DFT (PBEsol) predicts that NaAg$_2$Cu$_3$Cl$_6$ (#157) has a unit cell volume of 260.6 Å³ and a number of formula units Z of 1.
SevenNet-0 (machine-learned potential) gives Sr2RuSnO6 (I4/m) a unit cell volume of 265.5 Å³ and a number of formula units Z of 2.
DFT (r2SCAN) predicts that Sr$_3$Bi$_2$Te$_3$ (#25) has a unit cell volume of 299.3 Å³ and a number of formula units Z of 1.
MACE-MPA-0 (machine-learned potential) predicts that Zr$_4$Cr (#166) has a unit cell volume (hexagonal axes) of 311.4 Å³ and a number of atoms in the cell of 15.
DFT (r2SCAN) predicts that TiRh$_8$Cu$_3$Sn$_4$ (#221) has a unit cell volume of 237.3 Å³ and a number of atoms in the cell of 16.
PET-MAD-S 1.6 (machine-learned potential) gives TiTa2Si2 (P4/mbm) a unit cell volume of 152.9 Å³ and a number of atoms in the cell of 10.
r²SCAN+U predicts that ZnV$_2$O$_6$ (#139) has a unit cell volume of 974.9 Å³ and a number of formula units Z of 4.
DFT (PBE) gives MnPdCo$_2$ (#99) a unit cell volume of 101.8 Å³ and a number of formula units Z of 2.
DFT (LDA) predicts that In$_3$GaSbAs$_3$ (#160) has a unit cell volume (hexagonal axes) of 661.5 Å³ and a number of formula units Z of 3.
DFT (PBE) gives Na$_2$Zn$_3$(SeO$_3$)$_4$ (#15) a unit cell volume (Z = 4) of 1289 Å³.
r²SCAN+rVV10 gives Mn$_4$CrTe$_8$ (#12) a unit cell volume (26 atoms) of 666.4 Å³.
MACE-MPA-0 (machine-learned potential) predicts that CsRbPdC2 (P3m1) has a unit cell volume (Z = 1) of 137.5 Å³ and a volume per atom of 27.50 Å³.
PET-OMAD-S+D3(BJ) (machine-learned potential) predicts that Ga$_3$AlAs$_4$ (#156) has a unit cell volume of 176.4 Å³ and a number of atoms in the cell of 8.
PET-MAD-S 1.6 (machine-learned potential) gives SnSi$_5$C$_2$Ge$_4$ (#6) a unit cell volume (12 atoms) of 217.8 Å³.
SevenNet-l3i5 (machine-learned potential) predicts that NbCrGe (P3m1) (remark: doubtful: it relaxed to a cell whose proportions differ from the given one's by over 8%) has a unit cell volume (Z = 1) of 47.17 Å³.
SevenNet-l3i5 (machine-learned potential) gives ThIr$_2$Ge$_2$ (#129) a unit cell volume of 187.1 Å³ and a number of formula units Z of 2.
PET-OMat-S (machine-learned potential) predicts that Pd$_2$InSb (#51) has a unit cell volume of 156.2 Å³ and a number of atoms in the cell of 8.
r²SCAN+rVV10 gives Cd$_2$AsCl$_2$ (#14) a unit cell volume of 509.4 Å³, a number of formula units Z of 4 and a volume per atom of 25.47 Å³.
DFT (r2SCAN) predicts that ZrMg$_2$Ga (#139) has a unit cell volume of 164.0 Å³, a number of atoms in the cell of 8 and a volume per atom of 20.51 Å³.
DFT (r2SCAN) gives Bi$_2$TeS$_2$ (#166) a unit cell volume (hexagonal axes) of 905.1 Å³, a number of atoms in the cell of 30 and a volume per atom of 30.17 Å³.
DFT (r2SCAN) predicts that NaLiCuOF2 (P1) has a unit cell volume (Z = 12) of 749.5 Å³.
r²SCAN-L gives W$_3$Pt (#223) a unit cell volume of 127.5 Å³ and a number of atoms in the cell of 8.
PET-OMat-S (machine-learned potential) gives Nb2WMo4 (Fmm2) a unit cell volume (28 atoms) of 461.5 Å³ and a volume per atom of 16.48 Å³.
DFT (r2SCAN) gives Zr3FeCo8 (R3m) a unit cell volume (hexagonal axes, 36 atoms) of 481.7 Å³.